tetragonal ordered Hf$_{0.75}$Ti$_{0.25}$O$_{2}$ (I-42m), neutral O monovacancy, O-rich chemical potentials, position 8i, (x, y, z) = (0.22, 0.22, 0.41) by r²SCAN => formation energy before relaxation 6.32 eV, Δμ$_{tot}$ 0.0 Bohr magnetons
Hf2Ni12P7 (P-6), neutral Hf vacancy, site 1d at 1/3 2/3 0.5, Hf-rich by r²SCAN => formation energy before relaxation 2.73 eV, Δμ$_{tot}$ 0.0 Bohr magnetons